r²SCAN predicts that Cu2Al2O5 [C2/m] has a ferromagnetic stabilization energy relative to the lowest competing magnetic order of -20.4 meV per magnetic atom.